Simulation summary

Within HSE06, Sr2ScBiO6 in Fm-3m is found to have a calculated Eg of 3.97 eV.